First-principles data

Compound	Space group	Functional	Result
DyNiAl4	Cmcm	DFT (PBE)	cell volume V (Z = 4) 414.0 Å³
CaNiGa4	Cmcm	DFT (r2SCAN)	cell volume V 411.4 Å³; number of atoms in the cell 24
Sc3Sb2Se	P-3m1	PET-OMat-S (machine-learned potential)	cell volume V 143.2 Å³; number of formula units Z 1
Pt8Ag	P-31m	r2SCAN+SOC	cell volume V 139.0 Å³; number of atoms in the cell 9
ZrTa2C2	Cm	DFT (r2SCAN)	cell volume V (30 atoms) 405.3 Å³
tetragonal CsO2	I4/mmm	PBE0	cell volume V (6 atoms) 146.6 Å³; volume per atom 24.43 Å³
LaFeSi	P4/nmm	DFT (r2SCAN)	cell volume V 124.0 Å³; number of atoms in the cell 6
In3AlGa2Sb6	P31m	DFT (PBEsol)	cell volume V (Z = 1) 380.3 Å³
Pd19Pt2Au6O30	Immm	DFT (r2SCAN)	cell volume V (Z = 2) 1469 Å³; volume per atom 12.89 Å³
Ca2Fe2O5	Pnma	PBE+D3	cell volume V 443.5 Å³; number of formula units Z 4
Ti2Rh	I4/mmm	hybrid DFT (HSE06)	cell volume V 90.34 Å³; number of formula units Z 2
In3Ga4SbAs6	R3m	DFT (PBEsol)	cell volume V (hexagonal axes, 42 atoms) 1088 Å³; volume per atom 25.92 Å³
Tl2CdSnTe4	I-42m	DFT (PBE)	cell volume V (16 atoms) 552.1 Å³
AlGaTe5	Cmc21	r2SCAN+rVV10	cell volume V 914.7 Å³; number of formula units Z 4; volume per atom 32.67 Å³
Sc3RhGaAl2SnGe	Ima2	DFT (r2SCAN)	cell volume V (36 atoms) 659.2 Å³
Mo2SSeTe2	P3m1	rev-vdW-DF2	cell volume V 133.1 Å³; number of formula units Z 1
Y2RhPd	I4/mmm	DFT (r2SCAN)	cell volume V (Z = 2) 165.2 Å³
Zr6PtIn	Pm-3	SCAN+rVV10	cell volume V (Z = 1) 166.4 Å³
Ti2In3	Fdd2	DFT (PBEsol)	cell volume V 775.4 Å³; number of formula units Z 8; volume per atom 19.38 Å³
MnNi2PdN	P4/mmm	DFT (r2SCAN)	cell volume V 56.40 Å³; number of atoms in the cell 5; volume per atom 11.28 Å³
layered LiTiO2	R-3m	DFT (PBE)	cell volume V (hexagonal axes) 110.8 Å³; number of atoms in the cell 12
Pb2HgSe2Te	Immm	DFT (r2SCAN)	cell volume V (12 atoms) 349.8 Å³
MgSiSb2	I-42d	PET-OMAD-S (machine-learned potential)	cell volume V 476.9 Å³; number of formula units Z 4
AsSeI	C2	r2SCAN+rVV10	cell volume V 359.9 Å³; number of atoms in the cell 12